DFT-r2SCAN gives Y2Rh5AlB2 (space group P4/mbm) a conventional cell volume (Z = 2) of 282.4 Å³.
MACE-MPA-0 (machine-learned potential) predicts that Ni2Pt2SrBa (space group Imm2) has a conventional cell volume of 235.6 Å³, a number of formula units Z of 2 and a volume per atom of 19.63 Å³.
DFT-r2SCAN predicts that Ta2PdRu5Si4 (space group I4/mmm) has a conventional cell volume of 328.5 Å³ and a number of formula units Z of 2.
DFT-r2SCAN predicts that Ba2PbWO6 (space group C2/m) has a conventional cell volume of 323.0 Å³, a number of formula units Z of 2 and a volume per atom of 16.15 Å³.
r2SCAN+rVV10 gives SF4 (space group P2/c) a conventional cell volume of 159.9 Å³ and a number of formula units Z of 2.
r2SCAN+U+rVV10 predicts that Cu2Li2CsBr6 (space group C2/m) has a conventional cell volume of 565.2 Å³ and a number of formula units Z of 2.
PET-OMAD-S (machine-learned potential) gives Zn3CdSe2Te2 (space group Cmm2) a conventional cell volume (16 atoms) of 424.9 Å³.
DFT-r2SCAN predicts that C15 Cu2Mg has a conventional cell volume of 337.1 Å³ and a number of atoms in the cell of 24.
MACE-MPA-0 (machine-learned potential) gives InAlSb2 (space group P3m1) a conventional cell volume of 366.2 Å³ and a number of formula units Z of 3.
DFT-r2SCAN predicts that MnRaPF (space group P4/nmm) has a conventional cell volume of 175.8 Å³ and a number of formula units Z of 2.
r2SCAN+rVV10 predicts that Dy5Ru2Te2 (space group Cmce) has a conventional cell volume of 918.7 Å³ and a number of atoms in the cell of 36.
GFN1-xTB (tight binding) gives Ge7C (space group Cm) a conventional cell volume of 340.8 Å³ and a number of atoms in the cell of 16.
PET-MAD-S 1.6 (machine-learned potential) predicts that In3GaN2As2 (space group Pmm2) has a conventional cell volume of 160.3 Å³ and a number of atoms in the cell of 8.
DFT-PBEsol gives In3AuBa (space group I4mm) a conventional cell volume of 270.3 Å³ and a number of atoms in the cell of 10.
DFT-PBEsol predicts that Cu3NiBa2Si2 (space group P3m1) has a conventional cell volume (Z = 1) of 162.0 Å³.
DFT-r2SCAN gives Al3BP4 (space group P-43m) a conventional cell volume (Z = 1) of 145.4 Å³ and a volume per atom of 18.17 Å³.